Boltzmann equation in r2SCAN, with Ba's mass set to 300 gives BaZn<sub>2</sub>N<sub>2</sub> (I4<sub>1</sub>/amd, tetragonal) (temperature: 300, mass of: Ba, mass: 300.0) a Tr(κ<sub>ph</sub>)/3 at T = 300 K from the phonon Boltzmann equation at the r2SCAN level, with one atomic species assigned a different mass of 3.70 W/m-K, a lattice thermal conductivity along the most conductive direction at 300 K (BTE, r2SCAN, atomic mass of one element changed) of 4.67 W/m-K, a smallest principal component of the lattice thermal conductivity tensor at 300 K from the Boltzmann transport equation with r²SCAN and a modified mass for one element of 1.77 W/m-K, a κ<sub>lat</sub> anisotropy ratio (max/min) at 300 K from the r2SCAN phonon BTE with mass substitution on a single element of 2.64, a direction-averaged κ<sub>L</sub> at 300 K without isotope scattering (r2SCAN phonon BTE, modified atomic mass for one element) of 3.82 W/m-K and a mean relative phonon linewidth at 300 K (BTE, r2SCAN, one element's mass changed) of 2.91 %.

Boltzmann equation in r2SCAN, with Ca's mass set to 207.2 gives CaPbTe<sub>2</sub> (P4/mmm, tetragonal) (temperature: 300, mass of: Ca, mass: 207.2) a Tr(κ<sub>ph</sub>)/3 at T = 300 K from the phonon Boltzmann equation at the r2SCAN level, with one atomic species assigned a different mass of 2.08 W/m-K, a lattice thermal conductivity along the most conductive direction at 300 K (BTE, r2SCAN, atomic mass of one element changed) of 2.23 W/m-K, a smallest principal component of the lattice thermal conductivity tensor at 300 K from the Boltzmann transport equation with r²SCAN and a modified mass for one element of 2.01 W/m-K, a κ<sub>lat</sub> anisotropy ratio (max/min) at 300 K from the r2SCAN phonon BTE with mass substitution on a single element of 1.11, a direction-averaged κ<sub>L</sub> at 300 K without isotope scattering (r2SCAN phonon BTE, modified atomic mass for one element) of 2.09 W/m-K and a mean relative phonon linewidth at 300 K (BTE, r2SCAN, one element's mass changed) of 3.33 %.

Boltzmann equation in r2SCAN, with S's mass set to 227 gives Ac2S3 (R-3c) (temperature: 300, mass of: S, mass: 227.0) a Tr(κ<sub>ph</sub>)/3 at T = 300 K from the phonon Boltzmann equation at the r2SCAN level, with one atomic species assigned a different mass of 1.83 W/m-K, a lattice thermal conductivity along the most conductive direction at 300 K (BTE, r2SCAN, atomic mass of one element changed) of 1.94 W/m-K, a smallest principal component of the lattice thermal conductivity tensor at 300 K from the Boltzmann transport equation with r²SCAN and a modified mass for one element of 1.78 W/m-K, a κ<sub>lat</sub> anisotropy ratio (max/min) at 300 K from the r2SCAN phonon BTE with mass substitution on a single element of 1.09, a direction-averaged κ<sub>L</sub> at 300 K without isotope scattering (r2SCAN phonon BTE, modified atomic mass for one element) of 1.84 W/m-K and a mean relative phonon linewidth at 300 K (BTE, r2SCAN, one element's mass changed) of 1.78 %.